Computed values

Within LDA, rhombohedral B2O6PtSr in R-3 ((0001) plane strained biaxially by -3.6%) is found to have a computed band-gap energy of 2.47 eV.

Within r2SCAN+rVV10, tetragonal tantalum dioxide (110) deposited on monoclinic magnesium molybdate (110) is found to have a minimum interfacial distance of 1.93 Å and an interfacial dipole of 1.05 eV.

amorphous Si65B26Al9 oxide was studied in r2SCAN with HSE06's shift (remark: a learned potential made the glass), where its computed Tauc gap equals 7.664 eV and its refractive index at 633 nm equals 1.461.

Within HSE06+BSE, cubic AlNbO4 (aluminum orthoniobate) in F-43m is found to have an exciton binding energy (lowest direct state) of 2.875 eV, a lowest bright exciton energy of 4.183 eV and an index of refraction at 589 nm (excitons included) of 1.613.

orthorhombic CuLa3Ni3 in Cmcm was studied in r2SCAN, where its unscreened free-carrier plasma energy ħω_p equals 2.73 eV, its minimum unscreened plasma energy over polarizations equals 2.45 eV, its energy of the lowest-lying plasmon equals 11.56 eV, its −ε′/ε″ (633 nm) equals 0.05, its total solar absorptance of an opaque surface equals 39 % and its luminous transmittance of a 10 nm thick film equals 20 %.

tetragonal Ca2CuGa3Pd4 in P-4m2 was studied in r2SCAN, where its average partial charge on calcium by Bader partitioning equals 1.43 e, its average partial charge on palladium by Bader partitioning equals -0.85 e, its average partial charge on copper by Bader partitioning equals -0.05 e and its average partial charge on gallium by Bader partitioning equals 0.20 e.

Within r2SCAN, tetragonal Mn7Pd9 in I4/mmm (at a temperature of 300 K) (remark: metallic, and in good metals electrons carry most of the heat; the lattice part leaves out scattering by electrons, so may be too high) is found to have a Wiedemann–Franz estimate of the electron thermal conductivity in PBEsol at 300 K of 56 W m⁻¹ K⁻¹, a lattice contribution to the thermal conductivity parallel to a of 5.4 W m⁻¹ K⁻¹, a b-axis lattice thermal conductivity of 5.4 W m⁻¹ K⁻¹ and a c-axis phonon thermal conductivity kph of 6.3 W m⁻¹ K⁻¹.

Within PBEsol, alpha-GeTe in R3m (-1% uniaxial strain along [1-100]) is found to have a wavenumber of the lowest-lying optical phonon at the Brillouin zone centre (negative if imaginary) of 75.08 cm-1.

Within BLYP, tetragonal AlMg3Pt4 in I4/mmm is found to have an average DOS within approximately ±0.2 eV of the Fermi level of 0.219 states/eV per atom.

Within r2SCAN, tetragonal AgCuLa6 in I4/mmm is found to have an average partial charge on lanthanum by Bader partitioning of 0.45 e, an average partial charge on copper by Bader partitioning of -1.31 e and an average partial charge on silver by Bader partitioning of -1.42 e.

The As_Se defect in monoclinic P6Sb4Se18 in P2_1/c (at (0.16, 0.65, 0.11), Wyckoff 4e, for the growth condition that minimizes the defect's E_f) was studied in r2SCAN+rVV10 with HSE06 band edges, where its formation energy (EF = Eg/2) equals 0.57 eV.

triclinic As4CoP4Rh3 in P1 was studied in r2SCAN, where its lattice parameter a equals 5.885 Å, its b lattice parameter equals 5.891 Å, its c lattice constant equals 5.940 Å, its D_calc equals 6.944 g cm⁻³ and its nearest-neighbor distance averaged over all atoms equals 2.298 Å.

Within r2SCAN+rVV10, La2HfO2(AsO4)2 in Pbcn (no spin) is found to have a mean atomic volume of 12.9 A^3/atom.

The Cu_Al defect (next to 8 Al and 4 Mn) in rhombohedral Al8Mn5 in R3m (site fraction 1/16) was studied in r2SCAN (remark: doubtful: the cells may be in different spin or electronic states, so their differences needn't come from the stated change), where its cell spin magnetic moment equals 19.66 μB.

cubic CuInNiZr in F-43m was studied in r2SCAN, where its reflectivity at 450 nm equals 44 %, its reflectivity at 550 nm equals 40 %, its reflectivity at 633 nm equals 44 % and its reflectivity at 650 nm equals 46 %.

rhombohedral O6Rh2Sr3 in R-3c (at a temperature of 300 K) was studied in r2SCAN, where its ω at 50% κph accumulation (100 nm grains) equals 81 cm-1 and its ω at 90% κph accumulation (100 nm grains) equals 229 cm-1.

Within r2SCAN, the (102) surface of Cs2MgAu4 in Pnma is found to have an E_vac − EF of 2.42 eV.

TlPTeO5 in P-1 was studied in r2SCAN, where its maximum phonon frequency equals 1162 cm-1, its ωLO,max at Γ equals 1162 cm-1, its phonon band centre equals 396 cm-1, its Debye temperature from the mean lattice vibrational frequency equals 760 K, its width of the widest forbidden frequency range between phonon bands equals 190 cm-1 and its zero-point energy equals 73.7 meV atom⁻¹.

Within rVV10, triclinic C18H12N2S2 in P-1 is found to have a direction-averaged hole mass mh (harmonic mean) of 1.471 m_e.

Within r2SCAN, orthorhombic AuIr2La2 in Immm is found to have an ε′(633 nm) of 3.1 and an imaginary part of the dielectric function at 633 nm of 15.

Within HSE06, cubic AuMgPtTi in F-43m is found to have an average DOS within approximately ±0.2 eV of the Fermi level of 0.564 states/eV per atom and an average band velocity magnitude at EF of 5.670 10⁵ m/s.

Within r2SCAN, hexagonal Ga5In5Sn in P-6m2 is found to have a density of electronic states at εF of 0.43 per eV per atom.

Within r2SCAN+U, Ba2CaNi3F12 in R-3m is found to have a hull distance of 92 meV atom⁻¹ and a D_calc of 4.74 g cm⁻³.

Within r2SCAN+rVV10, ZnTi2GeS6 in Pna21 is found to have a total magnetic moment per atom of 0.00 Bohr magnetons per atom.